Crystal, Space group, System, Functional, Remark, Result
"melt-quenched amorphous Al–Hf–Nb–O (13.3 at.% Al, 12.6 at.% Hf, 8.2 at.% Nb and 65.8 at.% O)", -, -, r²SCAN+rVV10, a learned potential made the glass, harmonic cV at 100 K 0.148 J/g·K; harmonic cV at 150 K 0.233 J/g·K; harmonic cV at 200 K 0.304 J/g·K; harmonic cV at 250 K 0.359 J/g·K; harmonic cV at 300 K 0.401 J/g·K; harmonic cV at 400 K 0.457 J/g·K
AlN₂Sc₃, P6₃/mmc, -, r²SCAN, -, elastic modulus c11 279 GPa; elastic modulus c12 73.6 GPa; elastic modulus c13 56.0 GPa; elastic modulus c33 276 GPa; elastic modulus c44 92.4 GPa
Ir2ZnSn, I4/mmm, -, r²SCAN, -, V/N 15.3 A^3/atom
F₆GaNi, R3̄, -, r²SCAN+U, -, Pugh's ratio B/G 0.96; vl 4.98 km/s; transverse speed of sound 3.29 km/s; average speed of sound 3.60 km/s; Debye temperature 477 K; minimum lattice thermal conductivity 1.3 W/mK
CaCoFeSi₂, I4̄m2, -, r²SCAN, -, formation energy from the elements -0.42 eV atom⁻¹
rutile NiF2, P42/mnm, at 300 K, r²SCAN+U, -, median phonon mean free path for heat conduction 24 nm; median velocity of the phonons responsible for heat conduction 3.0 km/s; median heat-carrier lifetime 7.2 ps
Pb₃Pu₅, I4/mcm, -, r²SCAN, -, NN Pb–Pb separation 3.02 angstrom; NN Pu–Pu separation 3.02 angstrom; distance between the nearest plutonium and lead atoms 3.23 angstrom
Nb₂S₃, C2/m, -, LDA, -, average DOS within approximately ±0.4 eV of the Fermi level 0.422 states/eV per atom